First-principles data

NbI2Br2 (space group Immm) / r2SCAN+rVV10 / energy above hull 0.0 meV/atom / cohesive energy 3.36 eV/atom / density 5.17 g/cm³ / formation energy with spin-orbit coupling -0.827 eV/atom
C15H13ClN2O (space group P21) / r2SCAN+rVV10 / energy above hull 229 meV/atom / cohesive energy 5.08 eV/atom / density 1.42 g/cm³
Ba2IrF8 (space group C2/m) / r2SCAN / energy above hull 49 meV/atom / cohesive energy 4.73 eV/atom / density 5.16 g/cm³ / formation energy with spin-orbit coupling -3.097 eV/atom
Pb2PtNpO6 (space group C2/m) / r2SCAN / energy above hull 43 meV/atom / cohesive energy 5.10 eV/atom / density 10.44 g/cm³ / formation energy with spin-orbit coupling -1.794 eV/atom
CsRb2CoCl5 (space group I4/mcm) / r2SCAN+U+rVV10 / energy above hull 0.0 meV/atom / density 3.28 g/cm³
NH4F·NH3 (space group Pca21) / r2SCAN+rVV10 / energy above hull 0.0 meV/atom / cohesive energy 3.41 eV/atom / density 1.09 g/cm³
Ca2NiTiO6 (space group R-3) / r2SCAN+U / energy above hull 52 meV/atom / density 4.47 g/cm³
C8H8CdN6S2 (space group P21/c) / r2SCAN+rVV10 / energy above hull 196 meV/atom / cohesive energy 4.71 eV/atom / density 2.07 g/cm³
Eu(TeO3)Cl (space group Pnma) / r2SCAN / energy above hull 0.0 meV/atom / cohesive energy 4.41 eV/atom / density 4.93 g/cm³ / formation energy with spin-orbit coupling -2.036 eV/atom
Ge4Te9 (space group Pca21) / r2SCAN+rVV10 / energy above hull 24 meV/atom / cohesive energy 3.00 eV/atom / density 5.13 g/cm³ / formation energy with spin-orbit coupling -0.017 eV/atom
Mg2V3O8 (space group P63mc) / r2SCAN+U / energy above hull 53 meV/atom / density 3.99 g/cm³
yttrium oxide sulfide (space group P63/mmc) / r2SCAN / energy above hull 12 meV/atom / cohesive energy 6.88 eV/atom / density 4.86 g/cm³ [observed: Y2O2S (P-3m1): density = 4.86 g/cm³]
BiGaS3 (space group Ama2) / r2SCAN+rVV10 / energy above hull 43 meV/atom / cohesive energy 3.55 eV/atom / density 4.87 g/cm³ / formation energy with spin-orbit coupling -0.525 eV/atom
NiTiF6 (space group Fm-3m) / r2SCAN+U / energy above hull 11 meV/atom / density 3.18 g/cm³
Sr2BiBr (space group R-3m) / r2SCAN+rVV10 / energy above hull 72 meV/atom / cohesive energy 3.57 eV/atom / density 5.21 g/cm³ / formation energy with spin-orbit coupling -1.578 eV/atom
C30H22Co2N4O10 (space group P-1) / r2SCAN+rVV10 / energy above hull 189 meV/atom / cohesive energy 5.33 eV/atom / density 1.86 g/cm³
ScInTeSe (space group R3m) / r2SCAN+rVV10 / energy above hull 78 meV/atom / cohesive energy 4.17 eV/atom / density 5.47 g/cm³ / formation energy with spin-orbit coupling -1.149 eV/atom
Ag9AlS6 (space group P1) / r2SCAN / energy above hull 1 meV/atom / cohesive energy 3.27 eV/atom / density 6.28 g/cm³
C16H20N2O2 (space group P21) / r2SCAN+rVV10 / energy above hull 155 meV/atom / cohesive energy 4.80 eV/atom / density 1.33 g/cm³
TlCaPuBr6 (space group P-31c) / r2SCAN+U / energy above hull 17 meV/atom / density 4.67 g/cm³
RuGe2 (space group C2/m) / r2SCAN / energy above hull 86 meV/atom / cohesive energy 4.87 eV/atom / density 8.50 g/cm³
MnTa2F12 (space group P-1) / r2SCAN+U+rVV10 / energy above hull 0.0 meV/atom / density 5.26 g/cm³ / formation energy with spin-orbit coupling -3.395 eV/atom
La4IrGe (space group C2/c) / r2SCAN / energy above hull 95 meV/atom / cohesive energy 5.11 eV/atom / density 7.58 g/cm³ / formation energy with spin-orbit coupling -0.651 eV/atom
6H-cadmium(II) iodide (space group P-3m1) / r2SCAN+rVV10 / energy above hull 0.0 meV/atom / cohesive energy 2.12 eV/atom / density 5.64 g/cm³ / formation energy with spin-orbit coupling -0.696 eV/atom [observed: CdI2 (hexagonal): formation enthalpy = -203.3 kJ/mol, or -0.7024 eV/atom (298 K); CdI2 (phase not stated): cohesive energy = 1.82 eV per atom (heats of formation); CdI2 (α (C6), P-3m1): density = 5.67 g/cm³]